First-principles data

Q: What does r2SCAN+rVV10 give for triclinic RbB₂F₇ (space group No. 1)?
A: The unit-cell volume (20 atoms) is 266.2 Å³ and the volume per atom is 13.31 Å³.